Calculated properties

1. Sn4ZnSe5 (space group I4/mmm): PBEsol volume of the unit cell 503.2 Å³, number of formula units Z 2, volume per atom 25.16 Å³
2. Sr2SnS3F2 (space group Pnma): BLYP volume of the unit cell (32 atoms) 729.9 Å³